DFT results

PET-OMat-S (machine-learned potential) predicts that Hg3HfSe2Br6 (P21/c) has a unit cell volume of 798.2 Å³, a number of formula units Z of 2 and a volume per atom of 33.26 Å³.
r²SCAN predicts that ZnBe5N4 (P-3m1) has a unit cell volume (20 atoms) of 150.6 Å³.